First-principles data

DFT-HSE06 run on CsAl(CO3)2 (R-3m) finished: total spin moment per formula unit = 0.00 μB
DFT-r2SCAN run on SrCuRuO5 (C2/c) finished: magnetic moment = 1.00 μB/formula unit
DFT-r2SCAN run on Mn2PtAl (Pmmn) finished: net moment = 0.00 μB/formula unit
optB88-vdW run on Ti2VMoS8 (P3m1) (remark: another spin order may be lower) finished: total spin moment per formula unit = 0.76 μB
PBE+U run on K2CoMnF7 (Imma) (remark: another spin order may be lower) finished: total magnetization per formula unit = 1.00 μB
PBE+U run on NaMn2InSe4 (I-42m) finished: total magnetization per formula unit = 0.00 μB
DFT-r2SCAN run on Li2Zn(CO3)2 (R-3) finished: total magnetic moment per formula unit = 0.00 μB
DFT-r2SCAN run on MnPd14Sn (P4/mmm) finished: total spin moment per formula unit = 6.39 μB
r²SCAN+U run on TlMo(AsO4)2 (P-1) finished: M_tot = 1.00 μB per formula unit
r²SCAN+U run on Sr2VWO6 (Fm-3m) finished: magnetic moment = 0.00 μB per formula unit
r²SCAN+rVV10 run on La2IrPtI (P-6m2) finished: total spin moment per formula unit = 0.00 μB
r²SCAN+rVV10 run on GaCr2Te4 (Fd-3m) finished: total spin moment per formula unit = 6.70 μB
r²SCANh run on AgIn7V7O28(ClO4) (P1) finished: total magnetic moment per formula unit = 0.00 μB
DFT-r2SCAN run on Nb2In (I4/mmm) finished: net magnetic moment = 0.00 μB per formula unit
r²SCAN+D4 run on zircon-type cerium vanadate (remark: in its own antiferromagnetic order) finished: total magnetization per formula unit = 0.00 μB
r²SCAN+rVV10 run on AcOsN3 (Pm-3m) finished: total magnetic moment = 0.00 μB/formula unit
DFT (LDA) run on FeB-type manganese monoboride (Pnma) finished: total spin moment = 1.60 μB/formula unit
DFT-PBEsol run on ScCu3AlO6 (R3m) (remark: another spin order may be lower) finished: magnetic moment per formula unit = 2.56 μB
DFT-r2SCAN run on RbHf2NbN4 (P6_3mc) finished: M_tot = 0.00 μB per formula unit
DFT-r2SCAN run on Lu3In (Pm-3m) finished: total magnetic moment = 0.00 μB/formula unit
HSEsol run on HgTa4O11 (Ima2) finished: net moment = 0.00 μB/formula unit
DFT-r2SCAN run on Sr3V2H2O5 (Immm) finished: net magnetic moment = 0.00 μB per formula unit
r²SCAN+rVV10 run on K3NaW2Tc2O12 (I-4m2) finished: magnetic moment per formula unit = 0.00 μB
DFT-r2SCAN run on KOsBeH7 (P-1) finished: magnetic moment = 0.00 μB/formula unit
r²SCANh run on Rb2LiVS4 (Fddd) finished: net moment = 0.00 μB/formula unit
r²SCAN+rVV10 run on Zn4MnS5 (P3m1) finished: total spin moment = 0.00 μB per formula unit
r²SCAN+rVV10 run on CsKSn2I6 (Cm) finished: total spin moment = 0.00 μB/formula unit
DFT-r2SCAN run on Ba2SrNb2As4 (C2/m) (remark: the magnetic order is undecided) finished: M_tot = 0.00 μB per formula unit
DFT-PBEsol run on CoNi2Cu2Al5 (P4mm) finished: total magnetic moment = 0.43 μB/formula unit
DFT-r2SCAN run on AlB2-type vanadium diboride (P6/mmm) finished: total spin moment per formula unit = 0.00 μB
r²SCAN+rVV10 run on ZrBi (Cmcm) finished: net moment = 0.00 μB/formula unit
DFT-r2SCAN run on LaOBr (lanthanum oxybromide) (P4/nmm) finished: net magnetic moment = 0.00 μB per formula unit